CuHfSi4Zr, (001)-oriented slab, ca. 7 Å thick, in the ordered crystal's own setting, outermost Cu sites occupied by Au by DFT-r2SCAN → work function Φ 4.47 eV